Ba2MgBiSb [Cmc21] | r2SCAN+rVV10 | modulus of rigidity 17.4 GPa | E 44.0 GPa | Poisson ratio (ν) 0.26 | ρ_calc 5.39 g cm⁻³ | bulk modulus 30.0 GPa | universal anisotropy index A^U 0.87
BaY2CoO5 [Pnma] | r2SCAN+U | b-axis hole mass mh,b 2.6 m_e | hole eff. mass (c direction) 27 m_e | mh* along a 43 m_e
Cs2HAsO4·2H2O [P21/c] | r2SCAN | high-frequency dielectric constant 2.47 | ionic dielectric constant ε_ion 4.65 | optical index n 1.57 | double refraction 0.011 | R (below Eg) 0.050 | clamped-ion polarisability 15.8 Å³ per formula unit
Sr4Zn4Bi3AsF4 [I4mm] | SevenNet-0 (machine-learned potential) | G_VRH 12.06 GPa | E_VRH 33.27 GPa | maximum phonon frequency at Γ (simulation cell) 247.1 cm⁻¹ | ΔE_mix vs. P4/nmm SrZnBiF and P4/nmm SrZnAsF 6.154 meV per atom | Hill-averaged Poisson ratio 0.380
BaSrYCu4O8 [Amm2] | r2SCAN | mean Ba Bader volume 21.9 Å³ | mean Sr Bader volume 16.9 Å³ | mean Y Bader volume 11.8 Å³ | mean Cu Bader volume 11.0 Å³ | mean O Bader volume 12.7 Å³
AsNO [I212121] | PET-OMAD-S (machine-learned potential) | volume 15 Å3/atom
Sn3S4 [C2/m], at a temperature of 300 K | r2SCAN+rVV10 | κL 1.3 W/m·K | lattice thermal conductivity without isotope scattering 1.3 W/m·K | κ_lat (grain size 100 nm) 1.1 W/m·K | phonon thermal diffusivity Dph 0.82 mm²/s | CV per unit volume 1.61 MJ/(m³ K) | heat-capacity-weighted anharmonic linewidth (% of frequency) 5.1
YSc3Zr2N6 [C2/m] | r2SCAN | interband ε2 at 0.5 eV 8.4 | interband ε2 at 0.75 eV 3.8 | interband ε2 at 1 eV 1.5 | interband ε2 at 1.25 eV 0.82 | interband ε2 at 1.5 eV 0.53 | interband ε2 at 2 eV 0.29
CaRuAs [P4/nmm] | rVV10 | elastic stiffness c33 72.72 GPa | elastic stiffness c44 34.72 GPa | Hill-averaged Poisson ratio 0.257
ThScAu2InSn [P3m1] | r2SCAN | incompressibility 91 GPa
Pb5SnS3Te3 [P3m1] | r2SCAN | volume 30 Å3/atom
YMgPdCu [F-43m] | r2SCAN | incompressibility 85 GPa